compound  space group  theory  largest instantaneous local moment along one axis by DMFT [μB]  paramagnet's largest lasting local moment along one axis by DMFT [μB]  gap of the paramagnet by DMFT [eV]  expt.
BaMnSnS$_{4}$  #43  PBEsol+DMFT at 600 K, paramagnetic  4.78  4.76  2.52  band gap = 1.9 eV (orthorhombic)